* CoTa2O6 (cobalt(II) tantalate) (Fddd): r2SCAN+U total spin moment per formula unit 0.00 μB
* TiV6Ge6 (P6/mmm): DFT (r2SCAN) total magnetic moment 0.00 μB per formula unit
* MgAl2SiP4 (P-42m): DFT (r2SCAN) magnetic moment 0.00 μB per formula unit
* LiBN (Immm): r2SCAN+rVV10 total moment μ_tot 0.00 μB per formula unit